DFT results

Formula & Symmetry & Case & Method & Remark & Maximum first-shell Rh–neighbour separation r_max [Å] \\
\hline
RhLiZnGa & Pm & +2.25% uniaxial strain along [001], other dimensions held & r2SCAN meta-GGA & doubtful: the cell may not be fully relaxed & 3.270 \\